rhombohedral LaGaO3 in R-3c, Ga on La's site
functional: r2SCAN with HSE06 band edges
free-to-bound emission linewidth at 300 K (hole capture in charge state -2): 0.71 eV

Rb2AgScI6 in Fm-3m
functional: DFT-HSE06
computed lowest direct bandgap: 3.16 eV
computed Eg (with SOC): 2.87 eV
computed spin-orbit-corrected direct band-gap energy: 3.10 eV

orthorhombic BCaO4Sc in #62
functional: G₀W₀@r2SCAN
computed direct bandgap Eg,dir (G0W0 with SOC): 7.44 eV
computed ΔEg (direct minus fundamental, SOC-corrected G0W0): 0.00 eV

monoclinic PtSi2Ti2 in #12
functional: DFT-r2SCAN
Ti 3d projected DOS at the Fermi level (states/eV per Ti atom): 1.11
Pt 5d projected DOS at the Fermi level (states/eV per Pt atom): 0.23
Si 3p projected DOS at the Fermi level (states/eV per Si atom): 0.13

tetragonal La2NNiPd in #123
functional: DFT-r2SCAN
plasma energy: 3.91 eV
vF,rms: 4.27 ×10⁵ m/s
interconnect figure of merit ρλ: 15.2 ×10⁻¹⁶ Ω m²
lowest Drude plasma frequency: 3.63 eV
highest plasma frequency ωp in any direction: 4.41 eV
ρ0λ along the best axis: 11.8 ×10⁻¹⁶ Ω m²

monoclinic AlNi2Pt2 in #12
functional: DFT-r2SCAN
density: 13.65 g cm⁻³
mean NN distance: 2.534 Å
mean interatomic distance between nickel and its 12 nearest neighbouring atoms: 2.634 Å
mean interatomic distance between platinum and its 12 nearest neighbouring atoms: 2.653 Å

monoclinic O6Pb2SbSc in #15
functional: r2SCAN+SOC
valence-band spin-splitting energy: 0.00 meV
spin-splitting coefficient αVB: 0.00 eV Å
spin-splitting energy ΔE (CB): 0.00 meV
conduction-band spin-splitting coefficient α: 0.00 eV Å

orthorhombic BiLi9Sb2(0 0 1) surface in #71, 20.8 Å thin film
functional: WC
E_vac − E_CBM: 2.98 eV

orthorhombic Sc2Se3 in #70, H interstitial, in the growth limit that most favours this defect
functional: r2SCAN with HSE06 band edges
formation energy with the Fermi level at midgap: 1.42 eV

orthorhombic Cl2Mn2Te(1 0 0) surface in #72
functional: r2SCAN+rVV10
VBM depth below vacuum: 6.10 eV

monoclinic O4PSn in #12
functional: DFT-r2SCAN
CBM effective mass: 0.52 m_e

orthorhombic C8H18ClLiN2O4 in #43
functional: r2SCAN+rVV10
highest phonon frequency ω_max: 3163 cm-1
arithmetic mean of the phonon frequencies: 1212 cm-1
Debye temperature from the mean phonon frequency: 2325 K
width of the largest phonon bandgap: 1141 cm-1
zero-point vibrational energy: 225.4 meV per atom
specific isochoric heat capacity cv at T = 298 K: 1.25 J/(g K)

orthorhombic B2O4Sr in #66
functional: MACE-MPA-0 (machine-learned potential)
K0: 98 GPa

tetragonal Ag2Au5Zn in #139
functional: DFT-r2SCAN
remark: metallic, and in good metals electrons carry most of the heat
bulk modulus divided by modulus of rigidity: 5.48
longitudinal wave speed cL: 3.30 km/s
transverse sound velocity: 1.27 km/s
average acoustic velocity: 1.44 km/s
Debye characteristic temperature: 166 K
κph,min: 0.49 W m⁻¹ K⁻¹

Ni6InAs in P4/mmm
functional: DFT-r2SCAN
intensity reflection coefficient at 450 nm: 49 %
intensity reflection coefficient at 550 nm: 65 %
intensity reflection coefficient at 633 nm: 70 %
intensity reflection coefficient at 650 nm: 71 %

cubic Cl6Cs2IrK in #225
functional: r2SCAN+SOC
valence-band spin-splitting energy: 0.00 meV
spin-splitting coefficient αVB: 0.00 eV Å
spin-splitting energy ΔE (CB): 0.00 meV
conduction-band spin-splitting coefficient α: 0.00 eV Å

monoclinic Bi4GeO10Si in #8
functional: evGW@r2SCAN
computed energy band gap: 4.23 eV

Cs2NiTeO6 in P-3m1, on the lattice of Cs2PdTeO6
functional: DFT-r2SCAN
elastic constant C33: 203.1 GPa
elastic constant C44: 11.18 GPa
ν_VRH: 0.250
longitudinal wave velocity of the polycrystalline aggregate: 3.452 km/s
isotropic aggregate VS: 1.994 km/s
elastic Debye temperature θD: 246.0 K

tetragonal AlInN2 in #122, missing Al atom, chemical potential limit: equilibrium with host decomposition phases
functional: r2SCAN with HSE06 band edges
energy of formation for net charge +3 with the electron chemical potential at the VBM: 2.66 eV
energy of formation for net charge +2 with the electron chemical potential at the VBM: 3.62 eV
energy of formation for net charge +1 with the electron chemical potential at the VBM: 4.83 eV
energy of formation for net charge -1 with the electron chemical potential at the VBM: 8.52 eV
energy of formation for net charge -2 with the electron chemical potential at the VBM: 10.81 eV
energy of formation for net charge -3 with the electron chemical potential at the VBM: 13.54 eV

Y5V2O12 in P-1
functional: r2SCAN+U
density: 5.07 g cm⁻³
energy relative to competing phases: 10 meV per atom

ZrOs/SiGe (001) interface
functional: DFT-r2SCAN
specific interface energy γi: 0.85 J/m2

monoclinic Mg2Pd2Sc in #12
functional: PET-OMAD-S (machine-learned potential)
lowest zone-center optical phonon frequency (negative if imaginary): 78.93 cm-1

orthorhombic GeSe in #63
functional: r2SCAN+rVV10
lowest zone-center optical phonon frequency (negative if imaginary): 18.39 cm-1

tetragonal CoGe2IrY in #119
functional: DFT-r2SCAN
modulus of rigidity (G): 73.8 GPa
tensile modulus: 188 GPa
Poisson's coefficient ν: 0.27
density: 9.64 g cm⁻³
modulus of hydrostatic compression: 136 GPa
universal anisotropy: 0.11

La3Pt4Ge4 in Immm
functional: DFT-r2SCAN
number of electrons in occupied 5d states per La atom: 2.0
La 5d-band center vs. EF (occupied states): -2.65 eV
number of electrons in occupied 4f states per La atom: 0.2
La 4f-band center vs. EF (occupied states): -1.99 eV
number of electrons in occupied 5d states per Pt atom: 9.0
Pt 5d-band center vs. EF (occupied states): -3.64 eV

orthorhombic IrLa3Ni3 in #63
functional: DFT-r2SCAN
average Bader volume of La: 22.5 Å3
average Bader volume of Ni: 17.5 Å3
average Bader volume of Ir: 24.6 Å3

rhombohedral Au2Cr3V3 in #155, 1/1 SL
functional: DFT-PBEsol
remark: doubtful
atomic volume: 13.3 Å^3/atom

cubic IrNbSn in #216
functional: optB86b-vdW
ΔEf: -0.53 eV/atom

rhombohedral Cu4Ge2Mg in #166
functional: DFT-r2SCAN
interband ε2 at 3 eV: 15
interband ε2 at 5 eV: 6.9

orthorhombic AlBN2 in #26, biaxially strained by -1% in the (001) plane
functional: HSE06+BSE
electron–hole binding energy of the lowest direct excitonic state: 0.450 eV
lowest dipole-allowed exciton energy: 5.732 eV
RI at 589 nm (incl. excitons): 2.238

orthorhombic Ni4YZn in #65
functional: DFT-r2SCAN
Y 4d projected DOS at the Fermi level (states/eV per Y atom): 0.40
Ni 3d projected DOS at the Fermi level (states/eV per Ni atom): 0.73
Zn 3d projected DOS at the Fermi level (states/eV per Zn atom): 0.016

rhombohedral LaRhSi2 in #166
functional: DFT-r2SCAN
modulus of rigidity (G): 40.9 GPa
tensile modulus: 111 GPa
Poisson's coefficient ν: 0.35
density: 6.38 g cm⁻³
modulus of hydrostatic compression: 119 GPa
universal anisotropy: 5.8